According to r²SCAN+U, NiCr3P6Te2O24 (space group P1) has an elastic constant (C24) of -2.3 GPa, an elastic constant (C25) of -2.7 GPa, an elastic constant (C26) of 0.9 GPa, an elastic constant (C34) of -4.1 GPa, an elastic constant (C35) of 0.6 GPa and an elastic constant (C36) of -3.4 GPa.

According to r²SCAN+rVV10, AgSnGe2Te4 (space group P2/m) has an elastic constant (C44) of 32.8 GPa, an elastic constant (C55) of 33.9 GPa, an elastic constant (C66) of 27.6 GPa, an elastic constant (C15) of -14.1 GPa, an elastic constant (C25) of 14.1 GPa and an elastic constant (C35) of 0.5 GPa.

According to r2SCAN, perovskite SrOsO3 (space group Pnma) has an elastic constant (C11) of 281 GPa, an elastic constant (C12) of 114 GPa, an elastic constant (C13) of 184 GPa, an elastic constant (C22) of 347 GPa, an elastic constant (C23) of 146 GPa and an elastic constant (C33) of 284 GPa.

According to r2SCAN, Ca2ScAlSe5 (space group Cmc2_1) has an elastic constant (C44) of 24.2 GPa, an elastic constant (C55) of 30.1 GPa and an elastic constant (C66) of 28.0 GPa.